Calculated properties

According to PET-MAD-S 1.6 (machine-learned potential), In2Ga4AlSb7 (space group No. 160) (under biaxial strain of +1.5% in the (11-20) plane) has an energy relative to the unstrained cell of 4.047 meV/atom and a mean in-plane stress, positive in tension of 1.386 GPa.

At the PET-MAD-S 1.6 (machine-learned potential) level, YZnSn2 (space group P4/nmm) (+2.4% uniaxial strain along [100]) shows an energy relative to the unstrained cell of 3.319 meV/atom and a uniaxial stress, positive in tension of 1.967 GPa.